DFT results

Bi2Fe3.5Al0.5O9 (Pbam), random alloy by r²SCAN+U => average nearest-neighbor distance d(Fe–O) 1.96 Å, average nearest-neighbor distance d(Al–O) 1.86 Å